Calculated properties

Compound & Theory & Remark & net moment m per formula unit [μ_B] \\
\hline
perovskite gadolinium chromite & HISS & not the ground state & 10.0 \\